Calculated properties

WZ GaAs by r2SCAN => net moment 0.00 μB/formula unit
LaPt<sub>5</sub> (P6/mmm, No. 191) by r2SCAN => total spin moment 0.00 μB/formula unit
Lu<sub>2</sub>Co<sub>15</sub>Cd<sub>2</sub> (R-3m, No. 166) by r2SCAN => magnetic moment per formula unit 24.25 μB
InZr<sub>4</sub>S<sub>8</sub> (R-3m, No. 166) by r2SCAN => magnetic moment per formula unit 0.00 μB
Mn<sub>3</sub>GeC (R-3m, No. 166) by PBE => total spin moment 0.00 μB per formula unit
Cs2CaTa2O7 (Fmm2) by r2SCAN => total spin moment 0.00 μB per formula unit
La<sub>5</sub>Sb<sub>4</sub>P (I4/mmm, No. 139) by r2SCAN+rVV10 => total magnetic moment 0.00 μB per formula unit
Bi<sub>2</sub>Co<sub>2</sub>Ga<sub>2</sub>O<sub>9</sub> (Pbam, No. 55) by PBE+U => total spin moment per formula unit 0.00 μB
Mg<sub>2</sub>Sc<sub>2</sub>Co (I4/mmm, No. 139) by r2SCAN (remark: other calculations of this phase find no net moment) => magnetic moment per formula unit 1.10 μB
InGa<sub>2</sub>MoO<sub>6</sub> (C2/c, No. 15) by r2SCAN+U => magnetic moment 0.00 μB/formula unit
Mn3Ge (I4/mmm) by LDA (remark: not the ground state) => magnetic moment 4.22 μB per formula unit
SrAg<sub>2</sub>SnSe<sub>4</sub> (I222, No. 23) by r2SCAN+rVV10 => magnetic moment 0.00 μB/formula unit
GdThSi4 (P6/mmm) by r2SCAN => total magnetic moment per formula unit 0.00 Bohr magnetons
W<sub>2</sub>Re<sub>2</sub>S<sub>5</sub>Se<sub>3</sub> (P3m1, No. 156) by vdW-DF-cx => total magnetic moment 0.36 μB per formula unit
MnTi3Se6 (R-3) by r2SCAN => magnetic moment per formula unit 3.01 μB
Cs2Pa(O2)F5 (C2/c) by r2SCAN+rVV10 => total spin moment 0.00 μB per formula unit